Simulation summary

Task: estimate the r²SCAN result for a (10-11)-oriented surface of ReB2-type RuB2 (slab: large).
Answer: S adsorption energy (r2SCAN) -1.93 eV